Computed values

CeHfO4 (P2/c)
functional: HSE06
conventional cell volume: 151.4 Å³
number of formula units Z: 2
volume per atom: 12.62 Å³

HfTi3Sn2 (P-6m2)
functional: r²SCAN
volume of the conventional unit cell: 228.0 Å³
number of formula units Z: 2
volume per atom: 19.00 Å³

LuMn2Si2 (I4/mmm)
functional: PBEsol
cell volume: 146.1 Å³
number of formula units Z: 2

CuAu-type InGaP2
functional: PET-OMat-S+D3(BJ) (machine-learned potential)
unit cell volume: 91.12 Å³
number of formula units Z: 1